DFT results

* cubic Ca1 Cu3 O12 Ti4 (space group Im$\bar{3}$, #204): r²SCAN unit cell volume 403.2 Å³, number of atoms in the cell 40
* hexagonal Al1 Pd2 Y1 (space group P6$_3$/mmc, #194): HSE06 unit cell volume (Z = 2) 150.1 Å³, volume per atom 18.77 Å³
* BaCaZnSn (space group F-43m): vdW-DF-cx volume of the unit cell 487.5 Å³, number of atoms in the cell 16
* tetragonal Ag1 In1 Te2 (space group I$\bar{4}$2d, #122): HSE06 unit cell volume (Z = 4) 547.4 Å³